DFT results

CsC2N2Br (R-3m, rhombohedral)
functional: DFT (PBEsol)
remark: doubtful
directionally averaged hole effective mass (harmonic mean): 3.522 mₑ

In2Al4P5Sb (P3m1, trigonal)
functional: DFT (PBEsol)
remark: doubtful: the gap is so narrow that the bands may be inverted
directionally averaged hole effective mass (harmonic mean): 0.270 mₑ

Lu2TaNbN4O2 (Pm, monoclinic)
functional: hybrid DFT (HSE06)
remark: doubtful
directionally averaged hole effective mass (harmonic mean): 1.314 mₑ

21H-SiC, +2% biaxial strain in the (0001) plane
functional: PBEsol+D3(BJ)
directionally averaged hole effective mass (harmonic mean): 0.577 mₑ
experimental value: unstrained SiC (4H, P63mc): hole mass 1 m_e (density-of-states)

Al4SiO8 (C2/m, monoclinic)
functional: DFT (PBEsol)
directionally averaged hole effective mass (harmonic mean): 5.489 mₑ

SrAl2O4 (P21), -1% biaxial strain in the (100) plane
functional: DFT (PBEsol)
remark: doubtful
directionally averaged hole effective mass (harmonic mean): 5.222 mₑ

Hf2CN4 (P-3m1)
functional: DFT (r2SCAN)
directionally averaged hole effective mass (harmonic mean): 1.410 mₑ
G_VRH: 31.97 GPa
E_Hill: 90.67 GPa
elastic tensor component C11: 242.7 GPa
elastic tensor component C12: 172.3 GPa

PoTe3Cl4 (Cm, monoclinic)
functional: HSE06+D3(BJ)
directionally averaged hole effective mass (harmonic mean): 0.457 mₑ
frequency of the highest optical mode at Γ in the computed cell: 316.6 1/cm
ΔE_mix vs. C2/m PoCl and C2/m TeCl: -1.472 meV per atom

Li2HgSnTeSe3 (Cm)
functional: DFT (r2SCAN)
remark: doubtful
directionally averaged hole effective mass (harmonic mean): 0.385 mₑ

KYbSe2 (P63/mmc, hexagonal)
functional: DFT (PBEsol)
remark: 4f levels left out
directionally averaged hole effective mass (harmonic mean): 0.456 mₑ
G_VRH: 25.93 GPa
E_Hill: 64.32 GPa
elastic tensor component C11: 80.13 GPa
elastic tensor component C12: 25.77 GPa

M'-type LuTaO4, +1% biaxial strain in the (100) plane
functional: mBJ
directionally averaged hole effective mass (harmonic mean): 2.474 mₑ

Be2Cd3SSe4 (I-4m2, tetragonal), +3% biaxial strain in the (001) plane, other dimensions held
functional: mBJ
directionally averaged hole effective mass (harmonic mean): 0.521 mₑ

Pb4SSe2Te (P4/mmm, tetragonal)
functional: DFT (r2SCAN)
directionally averaged hole effective mass (harmonic mean): 0.143 mₑ
G_VRH: 27.72 GPa
E_Hill: 70.02 GPa
elastic tensor component C11: 86.24 GPa
elastic tensor component C12: 50.49 GPa

Y2Ag2Te3Se (Cm)
functional: DFT (PBEsol)
directionally averaged hole effective mass (harmonic mean): 0.319 mₑ
G_VRH: 23.61 GPa
E_Hill: 60.95 GPa
frequency of the highest optical mode at Γ in the computed cell: 186.7 1/cm
ΔE_mix vs. P-421m YAgSe2 and P-421m YAgTe2: 5.787 meV per atom
Hill-averaged Poisson ratio: 0.290

HfSi2C3 (Imm2, orthorhombic)
functional: DFT (r2SCAN)
directionally averaged hole effective mass (harmonic mean): 0.904 mₑ

SrCa3Po4 (Pm-3m, cubic), +1% biaxial strain in the (110) plane
functional: DFT (PBEsol)
directionally averaged hole effective mass (harmonic mean): 0.222 mₑ
optical transition energy (median): 4.119 eV
E(ε) − E(0): 1.317 meV per atom
mean in-plane normal stress in the tension-positive convention: 0.654 GPa

C6H16Al2Cl4N2 (P-1, triclinic)
functional: GLLB-SC
directionally averaged hole effective mass (harmonic mean): 3.587 mₑ

Sc4GeO8 (C2/m, monoclinic)
functional: DFT (r2SCAN)
remark: doubtful
directionally averaged hole effective mass (harmonic mean): 6.700 mₑ

SnI3Br (Pmn21, orthorhombic)
functional: r2SCAN+D3(BJ)
remark: doubtful
directionally averaged hole effective mass (harmonic mean): 1.283 mₑ

SrPbCu4O4 (I-4m2, tetragonal)
functional: TM
remark: doubtful: the cell isn't fully relaxed
directionally averaged hole effective mass (harmonic mean): 0.783 mₑ
ΔE_mix vs. I41/amd SrCu2O2 and I41/amd PbCu2O2: -10.94 meV per atom

SrZnC2O6 (R-3)
functional: BLYP
directionally averaged hole effective mass (harmonic mean): 2.886 mₑ
G_VRH: 25.05 GPa
E_Hill: 67.71 GPa
elastic tensor component C11: 141.3 GPa
elastic tensor component C12: 75.29 GPa

LiTiIrSn (F-43m, cubic)
functional: mTASK
directionally averaged hole effective mass (harmonic mean): 0.675 mₑ

BaSrSn4O6 (Amm2, orthorhombic)
functional: hybrid DFT (HSE06)
directionally averaged hole effective mass (harmonic mean): 0.305 mₑ

K2CdSiTe4 (Fmm2, orthorhombic)
functional: DFT (PBEsol)
directionally averaged hole effective mass (harmonic mean): 0.587 mₑ
energy relative to the I-42m ordering with 100% unlike pairs: 25.29 meV per atom